DFT results

Task: estimate the r²SCAN result for NaCl-type thallous bromide.
Answer: total spin moment 0.00 μB/formula unit

Task: estimate the r2SCAN+U result for Y2MnO8As (I-4m2, tetragonal).
Answer: net magnetic moment 0.00 μB per formula unit

Task: estimate the r2SCAN+U result for NaMn3O8 (C2/m).
Answer: magnetic moment 6.0 μB per formula unit

Q: What does r2SCAN+rVV10 give for BiSrTlCl6 (Imm2, orthorhombic)?
A: The net moment is 0.00 μB/formula unit.